Calculated properties

Q: What does r2SCAN with spin-orbit coupling give for monoclinic PoTe3Tl2 [#12]?
A: The signed inversion gap at the r2SCAN level (positive if normal, negative if inverted) is -0.16 eV.